P-type transport in triclinic TeSe in P1, triclinic was studied in HSE06+SOC, where its maximum S²σ/τ at 300 K equals 26 ×10¹⁰ W/(m K² s), its maximum S²σ/τ at 600 K equals 68 ×10¹⁰ W/(m K² s) and its maximum S²σ/τ at 900 K equals 100 ×10¹⁰ W/(m K² s).